With r2SCAN, we obtain for Ti4VIr3 (I4/mmm) an atomic volume of 15 Å³/atom. Calculations on LaNiGeSi2 (I4mm) with r2SCAN yield an imaginary part of the dielectric constant due to interband transitions at 0.5 eV of 49, an imaginary part of the dielectric constant due to interband transitions at 0.75 eV of 42, an imaginary part of the dielectric constant due to interband transitions at 1 eV of 35, an imaginary part of the dielectric constant due to interband transitions at 1.25 eV of 28, an imaginary part of the dielectric constant due to interband transitions at 1.5 eV of 29 and an imaginary part of the dielectric constant due to interband transitions at 2 eV of 25. With r2SCAN+U, we obtain for Li2FeCl4 (Cmmm) a m_e* (DOS) of 16 m0, a N_c at 300 K of 1.6e+21 cm^-3, an energy distance to the next-lowest conduction band with the same spin orientation of 0.00 eV, a m_h* of 19 m0, a valence band DOS mass of 18 m0 and a valence-band effective DOS at 300 K of 1.9e+21 cm^-3. With mBEEF, we obtain for HfMnCuRh (F-43m) a magnetic moment per atom of 1.1 μ_B/atom.